Simulation summary

compound; space group; theory; result
V5Te8; P-3m1; r²SCAN+rVV10; "conventional cell volume 326.8 Å³; number of atoms in the cell 13"
NaLiV2O6; C2/c; DFT-PBEsol; "unit-cell volume 538.7 Å³; number of atoms in the cell 40"
Mn₁₃O₁₆(PO₄)₂; I4₁22; r²SCAN+U; "volume of the unit cell 1668 Å³; number of atoms in the cell 156"
Mn2AlGa; P4/mmm; rVV10; "unit-cell volume (4 atoms) 53.29 Å³; volume per atom 13.32 Å³"
GaInN2; P4/mmm; DFT-PBE; "conventional cell volume 46.23 Å³; number of formula units Z 1"
rutile NbO₂; -; revTPSS; "cell volume V 73.21 Å³; number of atoms in the cell 6"
In2ZrCl6; Fm-3m; rev-vdW-DF2; "cell volume 991.1 Å³; number of formula units Z 4; volume per atom 27.53 Å³"
Pt3Zn2Sn; P-3m1; PET-OMat-S (machine-learned potential); "unit cell volume (Z = 1) 97.12 Å³; volume per atom 16.19 Å³"